{"formula": "Mg2Cd3Se5", "sg": "Cmc2_1", "xc": "G0W0 with the Wannier-Mott model (from r2SCAN)", "remark": "with the binding by the Wannier-Mott model", "calculated E_g^opt (G0W0+BSE) [eV]": 2.66, "lowest direct excitonic transition energy from G₀W₀ and the Bethe–Salpeter equation [eV]": 2.66}